Simulation summary

crystal  space group  theory  conventional cell volume (12 atoms) [Å³]
VZr3Ti2N6  P-3m1  HSE12  125.0